Calculations on K2Sb(CO3)(PO4) [P21/m, monoclinic] with DFT-r2SCAN yield a heat capacity C_v at 50 K of 58 J/(mol K), a heat capacity C_v at 100 K of 115 J/(mol K), a heat capacity C_v at 200 K of 174 J/(mol K), a heat capacity C_v at 298 K of 208 J/(mol K), a heat capacity C_v at 600 K of 260 J/(mol K) and a heat capacity C_v at 1000 K of 282 J/(mol K).
With DFT-r2SCAN, we obtain for calcium pyrovanadate (Ca2V2O7) [C2/m, monoclinic] a heat capacity C_v at 50 K of 35 J/(mol K), a heat capacity C_v at 100 K of 94 J/(mol K), a heat capacity C_v at 200 K of 167 J/(mol K), a heat capacity C_v at 298 K of 204 J/(mol K), a heat capacity C_v at 600 K of 250 J/(mol K) and a heat capacity C_v at 1000 K of 264 J/(mol K). In experiments on Ca2V2O7 (P-1), the heat capacity is 208.8 J/(mol K) (296.03 K).
With r²SCAN+U, we obtain for Li6CoCl8 [Fm-3m] a heat capacity C_v at 50 K of 76 J/(mol K), a heat capacity C_v at 100 K of 212 J/(mol K), a heat capacity C_v at 200 K of 316 J/(mol K), a heat capacity C_v at 298 K of 346 J/(mol K), a heat capacity C_v at 600 K of 368 J/(mol K) and a heat capacity C_v at 1000 K of 372 J/(mol K).
With DFT-r2SCAN, we obtain for Ac4O2S3F2 [P-3m1, trigonal] a heat capacity C_v at 50 K of 72 J/(mol K), a heat capacity C_v at 100 K of 152 J/(mol K), a heat capacity C_v at 200 K of 226 J/(mol K), a heat capacity C_v at 298 K of 250 J/(mol K), a heat capacity C_v at 600 K of 267 J/(mol K) and a heat capacity C_v at 1000 K of 272 J/(mol K).